According to rev-vdW-DF2, a 2D slab of α-germanium(II) selenide (3 layers) (remark: doubtful) has a cleavage energy E<sub>cl</sub> of 0.46 J/m². According to rev-vdW-DF2, a 2D slab of lead monoselenide (PbSe) (Cmcm) (4 layers) has a cleavage energy E<sub>cl</sub> of 0.43 J/m². At the DFT-LDA level, a 2D slab of In<sub>6</sub>TeSe<sub>2</sub>S<sub>3</sub> (Cm) (2 layers) (remark: doubtful: it includes the strain energy of another functional's geometry) shows a cleavage energy E<sub>cl</sub> of 0.26 J/m². According to PBE+D3(BJ), a 2D slab of ordered TiSTe<sub>0.25</sub>Se<sub>0.75</sub> (P3m1) (1 layer) has a cleavage energy E<sub>cl</sub> of 0.53 J/m².